DFT results

At the rMS-RPBEl level, AgPdHf (I4mm) shows a unit cell volume of 104.8 Å³ and a number of atoms in the cell of 6. According to GGA-PBE, Ni$_3$S$_2$ (R32) has a unit cell volume (hexagonal axes) of 202.6 Å³ and a number of formula units Z of 3. According to r2SCAN+U, Li8Mn3Ge4O15 (Cm) has a unit cell volume of 673.2 Å³, a number of formula units Z of 2 and a volume per atom of 11.22 Å³. At the r2SCAN+rVV10 level, Y$_2$Sr$_2$As$_3$Cl (R-3m) shows a unit cell volume (hexagonal axes) of 651.6 Å³, a number of atoms in the cell of 24 and a volume per atom of 27.15 Å³. According to r²SCAN, Tl2Mg12Cd4InAlSe18 (P1) has a unit cell volume of 2077 Å³ and a number of formula units Z of 2. At the r²SCAN level, FeNiLiO$_4$ (Imma) shows a unit cell volume (28 atoms) of 263.5 Å³. At the r²SCAN level, K6GaBAs4 (C2) shows a unit cell volume of 820.0 Å³ and a number of atoms in the cell of 24. According to r²SCAN, MnNi$_3$Te$_4$ (P-3m1) has a unit cell volume (Z = 1) of 161.3 Å³.